First-principles data

- HfZrO4 (space group Pc), Y incorporated on the Hf sublattice neighboring H in an interstitial position, alloy with ordered site occupancy: HSE06 metastable acceptor ionization energy (0/1-) 5.38 eV, metastable (0/1-) acceptor level below the conduction band 0.20 eV, metastable (1-/2-) double acceptor level above the valence band 2.66 eV, metastable (1-/2-) double acceptor level below the conduction band 2.93 eV